Computed values

Within DFT (PBEsol), Ga4NP2Sb in P3m1 is found to have a softest optical mode frequency at q = 0 (negative if unstable) of 42.02 cm^-1.

In3AlP3As in R3m (on the lattice of In3AlP3Sb) was studied in r2SCAN meta-GGA, where its softest optical mode frequency at q = 0 (negative if unstable) equals 69.11 cm^-1.

InAgLi2Cl6 in R3 was studied in MACE-MPA-0 (machine-learned potential), where its softest optical mode frequency at q = 0 (negative if unstable) equals 27.43 cm^-1.

Within DFT (PBEsol), TaHfSi in Ima2 is found to have a softest optical mode frequency at q = 0 (negative if unstable) of 109.8 cm^-1.

Within DFT (PBEsol), Cd3SnTe4 in I-42m is found to have a softest optical mode frequency at q = 0 (negative if unstable) of 24.19 cm^-1, a mean electronic dielectric constant ε∞ of 9.761 and a n_avg (long-wavelength limit, mean over directions) of 3.124.

Co2NbZr2 in Immm (+1.2% biaxial strain in the (001) plane) was studied in DFT (PBEsol), where its softest optical mode frequency at q = 0 (negative if unstable) equals 122.3 cm^-1.

Within DFT (PBEsol), LiI2 in P-1 is found to have a softest optical mode frequency at q = 0 (negative if unstable) of 12.05 cm^-1, a mean electronic dielectric constant ε∞ of 5.258 and a n_avg (long-wavelength limit, mean over directions) of 2.293.

Within DFT (PBEsol), AuSrAs in P63/mmc is found to have a softest optical mode frequency at q = 0 (negative if unstable) of 53.07 cm^-1.